ordered Sr0.5Ca0.5Al2 (space group F-43m) by r2SCAN meta-GGA => volume 22 Å³ per atom